First-principles data

Calculations on magnesium tantalum nitride (MgTa$_{2}$N$_{3}$) (P6$_{3}$/mcm) with r²SCAN yield a density of 11.60 g/cm³, an energy above competing phases of -64 meV/atom and a cohesive energy of 6.74 eV/atom.
With r2SCAN with spin–orbit coupling, we obtain for conduction-band electrons in Sr$_{2}$GeTe$_{2}$S$_{2}$ (P2$_{1}$/m) (remark: The undoped crystal's own electrons and holes change the coefficient by 10 μV/K or more up to 10¹⁹ per cm³ at 900 K, and the second set's often at heavier doping and lower temperature too. Those values hang on the gap, and on giving electrons and holes the same relaxation time. r2SCAN usually makes a gap too narrow. HSE06 gives these bands a gap of 0.99 eV) a highest power factor over relaxation time (300 K) of 6.3 ×10¹⁰ W/(m K² s), a highest power factor over relaxation time (600 K) of 20 ×10¹⁰ W/(m K² s) and a highest power factor over relaxation time (900 K) of 36 ×10¹⁰ W/(m K² s).
Calculations on Ba2PbNpO6 (C2/m) with r²SCAN yield a nearest neighbours (Np–O) of 2.07 Å, a nearest neighbours (Pb–O) of 2.48 Å and a nearest neighbours (Ba–O) of 2.66 Å.
With r²SCAN, we obtain for intermetallic YAgIn$_{5}$ (P4/mmm) an interband ε2 (3 eV) of 13 and an interband ε2 (5 eV) of 4.2.
Calculations on intermetallic Y$_{6}$Ir$_{5}$Zn (Immm) with r²SCAN yield a colour CIELAB (L*) of 74, a colour CIELAB (a*) of 9, a colour CIELAB (b*) of 13 and a colour CIELAB (C*) of 16.
Calculations on Y$_{4}$BBr$_{6}$ (C2/c) with r2SCAN+rVV10 yield a mean Bader basin volume (Y) of 15.8 Å³, a mean Bader basin volume (B) of 26.1 Å³ and a mean Bader basin volume (Br) of 36.0 Å³.
Calculations on indium gallium sulfide (InGaS$_{3}$) (Cmc2$_{1}$) with r²SCAN yield a refractive indices for light polarised (along a) of 2.517, a refractive indices for light polarised (along b) of 2.246 and a refractive indices for light polarised (along c) of 2.541.
Calculations on titanium iron boride (Ti$_{3}$FeB$_{7}$) (Cmcm) with r²SCAN yield a reflectance (450 nm) of 49 %, a reflectance (550 nm) of 52 %, a reflectance (633 nm) of 51 % and a reflectance (650 nm) of 52 %.
With r2SCAN with spin–orbit coupling, we obtain for p-type transport in ZnBa$_{2}$AsN (P2$_{1}$/m) (remark: The undoped crystal's own electrons and holes change the coefficient by 10 μV/K or more up to 10¹⁸ per cm³ at 900 K, and the second set's often at heavier doping and lower temperature too. Those values hang on the gap, and on giving electrons and holes the same relaxation time. r2SCAN usually makes a gap too narrow. HSE06 gives these bands a gap of 1.31 eV) a highest power factor over relaxation time (300 K) of 12 ×10¹⁰ W/(m K² s), a highest power factor over relaxation time (600 K) of 22 ×10¹⁰ W/(m K² s) and a highest power factor over relaxation time (900 K) of 29 ×10¹⁰ W/(m K² s).
Calculations on Fe2BP3O12 (P63/m) (at 300 K) with r2SCAN+U yield a cubic forces at classical thermal displacements percent of harmonic of 13, a four phonon percent of heat carrying phonons scattering of 13 and a tunnelling percent of conductivity of 8.
Calculations on the RuAl(110)/1L HfS$_{2}$ contact with r2SCAN+rVV10 with HSE06 band edges (remark: the sheet didn't stay whole; this method failed a lab check: a barrier's change between two contacts, against spectra) yield an electron barrier of 0.505 eV and a hole barrier of 1.548 eV.
Calculations on sodium lithium cobalt oxide (NaLiCo$_{2}$O$_{4}$) (R-3m) (superlattice, 1/1 stacking) with HSE06+BSE (remark: doubtful: differences from other cells or methods may come from unequal k-meshes, smearings or other settings) yield an energy of the lowest bright exciton of 3.722 eV.
With r2SCAN+rVV10, we obtain for CrZrSe4 (P2/m) a log moment slope with log volume of 0.30 and a hydrostatic bulk modulus of 37.3 GPa.
Calculations on chromium platinum selenide (CrPt$_{3}$Se$_{8}$) (C2/m) with optB88-vdW yield a magnetic moment of 0.2 μB/atom.
With r²SCAN, we obtain for HfNbCr4 (F-43m) an elastic constant (C11) of 317 GPa, an elastic constant (C12) of 176 GPa and an elastic constant (C44) of 88.7 GPa.
With PBEsol+DMFT, we obtain for intermetallic NbRuCoAl (F-43m) a calculated band gap of 0.0 eV.
Calculations on K$_{2}$Cu(SO$_{4}$)$_{2}$·6H$_{2}$O (P2$_{1}$/c) with HSE yield a sizes of the largest moments within atomic spheres (Cu) of 0.80 μB.
With r²SCAN, we obtain for a neutral P vacancy in SrAl2(PO4)2F2 (P212121) (site 4a at 0.03 0.53 0.5, P-rich) a unrelaxed formation energy of 17.15 eV and a change of net moment of 1 μB.
With r2SCAN+U, we obtain for VSiO3 (C2/c) a bulk over shear modulus of 1.87, a longitudinal sound speed of 7.96 km/s, a transverse sound speed of 4.45 km/s, a mean sound speed of 4.95 km/s, a Debye temperature of 673 K and a minimum lattice thermal conductivity of 2.0 W/(m K).
With r²SCAN, we obtain for Zr5Ni (Cm) an electrons per atom (filled shells, Zr 4d) of 3.1, a band centre from the Fermi level (filled shells, Zr 4d) of -1.52 eV, an electrons per atom (filled shells, Ni 3d) of 8.8 and a band centre from the Fermi level (filled shells, Ni 3d) of -2.41 eV.
With r2SCAN+rVV10, we obtain for the Mössbauer hyperfine parameters of 119Sn in SnBa$_{2}$TeS$_{5}$ (Cmc2$_{1}$) an isomer shift against CaSnO3 or SnO2 (Sn) of 2.03 mm/s, a quadrupole splitting (Sn) of 0.72 mm/s, a field gradient Vzz (Sn) of -7.85 ×10²¹ V/m² and a field gradient's asymmetry (Sn) of 0.83.
Calculations on In$_{2}$NiGeO$_{6}$ (R3) with r2SCAN+U yield a rms displacement along one axis at 298 K (Ni) of 0.066 Å, a rms displacement along one axis at 298 K (In) of 0.063 Å, a rms displacement along one axis at 298 K (Ge) of 0.057 Å and a rms displacement along one axis at 298 K (O) of 0.070 Å.
Calculations on electrons in LiAlB14 (Imma) with r2SCAN with spin–orbit coupling yield a Seebeck coefficient at 300 K (doping 1e+18 per cm³) of -456 μV/K, a Seebeck coefficient at 300 K (doping 1e+19 per cm³) of -261 μV/K, a Seebeck coefficient at 300 K (doping 1e+20 per cm³) of -97 μV/K and a Seebeck coefficient at 300 K (doping 1e+21 per cm³) of -23 μV/K.
Calculations on conduction-band electrons in lithium pyrosilicate (Li$_{6}$Si$_{2}$O$_{7}$) (P-42$_{1}$m) with HSE06 with spin–orbit coupling yield a Seebeck coefficient at 300 K (doping 1e+18 per cm³) of -436 μV/K, a Seebeck coefficient at 300 K (doping 1e+19 per cm³) of -243 μV/K, a Seebeck coefficient at 300 K (doping 1e+20 per cm³) of -86 μV/K and a Seebeck coefficient at 300 K (doping 1e+21 per cm³) of -24 μV/K.